| Crystal | Space group | Theory | Remark | Result |
|---|---|---|---|---|
| MgZn3Hg2S6 | P1 | PBEsol | doubtful | average ε∞ 6.633; directionally averaged long-wavelength refractive index 2.575 |
| Rb6Au2IBr3 | C2 | HSE06 | - | calculated energy gap 3.83 eV |
| K2CuAuBr6 | I4/mmm | r2SCAN+rVV10 | - | E_hull 22 meV/atom; atomisation energy per atom 2.84 eV per atom; density 4.59 g/cm^3; formation energy per atom including spin-orbit coupling -0.968 eV per atom |
| Bi3ScS6 | R-3 | r2SCAN+rVV10 | - | mh* (ab plane) 1.4 m_0; m*h,∥c 1.3 m_0 |
| HfRhPtAu | I-4m2 | r2SCAN | - | imaginary part of the interband dielectric function at 0.5 eV 13; imaginary part of the interband dielectric function at 0.75 eV 21; imaginary part of the interband dielectric function at 1 eV 31; imaginary part of the interband dielectric function at 1.25 eV 30; imaginary part of the interband dielectric function at 1.5 eV 24; imaginary part of the interband dielectric function at 2 eV 18 |
| CoFeSe3 | P2_1/m | r2SCAN+rVV10 | - | net magnetic moment μ 0.00 μB/atom |
| BiSiSe3 | R-3 | HSE06 | - | calculated energy gap 1.30 eV |
| Nb2PdS5 | C2/m | r2SCAN + SOC | The undoped crystal's own electrons and holes change the coefficient by 10 μV/K or more up to 10²¹ per cm³ at 300 K, up to 10²¹ at 600 K and up to 10²¹ at 900 K, and the second set's often at heavier doping and lower temperature too. Those values, of which some even have their sign reversed, hang on the overlap, and on giving electrons and holes the same relaxation time. r2SCAN can close a real gap. HSE06 gives these bands no gap | Seebeck coefficient at zero doping and T = 300 K 9 μV/K; Seebeck coefficient at zero doping and T = 600 K -9 μV/K; Seebeck coefficient at zero doping and T = 900 K -19 μV/K |